formula; symmetry; theory; remark; result
AgCoFe2; Pmmm; EAM (force field); -; conventional cell volume (4 atoms) 52.87 Å³
B1 MgSe; -; AM05; -; "conventional cell volume (8 atoms) 162.6 Å³; volume per atom 20.33 Å³"
AuGe2Ni; Pmn2_1; PBE; doubtful; "conventional cell volume 138.2 Å³; number of atoms in the cell 8"
calcite CCaO3; R-3c; r2SCANh; -; conventional cell volume (hexagonal axes, Z = 6) 366.3 Å³
SnSi4CGe4; Cm; PET-MAD-S 1.6 (machine-learned potential); -; conventional cell volume (Z = 2) 395.6 Å³
CrCuF4Mn2O4; Immm; rVV10; doubtful: the cell isn't fully relaxed; conventional cell volume (Z = 2) 264.7 Å³
W7Mo; C2/m; GFN1-xTB (tight binding); -; "conventional cell volume 275.3 Å³; number of atoms in the cell 16; volume per atom 17.20 Å³"
MnRh6Ta; P4/mmm; MACE-MPA-0 (machine-learned potential); -; "conventional cell volume 116.5 Å³; number of atoms in the cell 8; volume per atom 14.56 Å³"
TiIrRhCd; F-43m; PET-OMat-S (machine-learned potential); -; "conventional cell volume 252.6 Å³; number of formula units Z 4"
FePt2Si; Fmmm; PET-OMat-S (machine-learned potential); -; "conventional cell volume 447.3 Å³; number of atoms in the cell 32; volume per atom 13.98 Å³"
AlN3ScY; I4mm; PBE; -; "conventional cell volume 144.1 Å³; number of atoms in the cell 12; volume per atom 12.01 Å³"
Bi5Mn10Nb; I422; PBE; -; "conventional cell volume 615.7 Å³; number of formula units Z 2; volume per atom 19.24 Å³"
Sc2GeTe; R-3m; rev-vdW-DF2; -; "conventional cell volume (hexagonal axes, Z = 3) 276.5 Å³; volume per atom 23.04 Å³"
GeO4Si; I4_1md; MACE-MPA-0 (machine-learned potential); -; "conventional cell volume 213.1 Å³; number of formula units Z 4; volume per atom 8.881 Å³"
Ga5Ge2; R3m; r²SCAN; -; "conventional cell volume (hexagonal axes) 968.9 Å³; number of formula units Z 6"
SbZr3; I-42m; r2SCAN+rVV10; -; conventional cell volume (Z = 8) 732.8 Å³